Computed values

1. CrTlCs2F6 (space group Fm-3m, no. 225): r2SCAN+U cesium electric field gradient (V_zz) 0.00 ×10²¹ V/m², thallium electric field gradient (V_zz) 0.00 ×10²¹ V/m², chromium electric field gradient (V_zz) 0.00 ×10²¹ V/m², fluorine electric field gradient (V_zz) 8.02 ×10²¹ V/m², (V_xx − V_yy)/V_zz at the F site 0.00
2. C2H14F2Fe2N2O10S2 (space group P-1, no. 2): r2SCAN+U+rVV10 shear modulus 18.7 GPa, modulus of elasticity 48.5 GPa, Poisson ratio (ν) 0.30, crystallographic density D_x 2.46 g/cc, incompressibility K 38.1 GPa, A^U 1.0
3. NiTi3 (space group P4/mmm, no. 123): OFR2 ΔE_f -0.20 eV atom⁻¹
4. MgSrAsF (space group P4/nmm, no. 129): r2SCAN meta-GGA electron Fröhlich coupling constant 1.65, conduction-band polaron binding energy 48 meV, electron effective mass including polaronic renormalisation 0.53 m_0, average longitudinal optical (LO) phonon energy 28 meV
5. LaTaSn (space group P4/nmm): r2SCAN meta-GGA unscreened free-carrier plasma energy ħω_p 3.14 eV, unscreened plasma energy (minimum over polarisation directions) 1.57 eV, lowest plasmon energy 14.35 eV, percentage of solar radiation absorbed by an opaque slab 51 %, daylight transmittance of a 10 nm film 23 %, hyperbolic spectral bandwidth Δ(ħω) 0.00 eV
6. GaZn3Ag4Ca2 (space group P-4m2, no. 115): r2SCAN meta-GGA Ca 3d partial density of states at the Fermi level per eV per Ca atom 0.61, Ag 4d partial density of states at the Fermi level per eV per Ag atom 0.051, Zn 3d partial density of states at the Fermi level per eV per Zn atom 0.007, Ga 4s partial density of states at the Fermi level per eV per Ga atom 0.048, Ga 4p partial density of states at the Fermi level per eV per Ga atom 0.82
7. Cs2SeI4 (space group I4/mmm, no. 139), +2.4% (001) biaxial strain: r2SCAN meta-GGA lowest optical-branch frequency at the BZ center (negative for an imaginary mode) 17.13 cm⁻¹, mean high-frequency relative permittivity 3.420, orientationally averaged refractive index in the long-wavelength limit 1.849
8. PaPO4F2 (space group Pmmn, no. 59): r2SCAN+rVV10 effective hole mass parallel to a 4.1 m_0, hole eff. mass (b direction) 7.1 m_0, m_h* (∥ c) 12 m_0
9. FeCuPb2Sr2O6 (space group Pnc2, no. 30): r2SCAN+U CBM effective mass 1.40 m_0
10. amorphous ZrSiO4, interstitial Ag, mean over sites: HSE06 hybrid DFT (remark: this method missed its lab check; a learned potential made the glass; often inside a band) unrelaxed charge transition level from E_VBM, +1 → +2 in the +1 geometry -0.46 eV, vertical charge transition level below the CBM, charge +1 to +2 5.98 eV
11. MgCu3Ba2F14 (space group P-1, no. 2): r2SCAN shifted to the HSE06 gap calculated excess of the optical onset over the energy gap 0.00 eV, direct optical absorption onset E_onset at 10 μm⁻¹ 1.95 eV
12. MnTlBr4 (space group P-1, no. 2): r2SCAN + SOC magnetocrystalline anisotropy constant 0.47 MJ/m³, magnetocrystalline anisotropy energy 0.53 meV per magnetic atom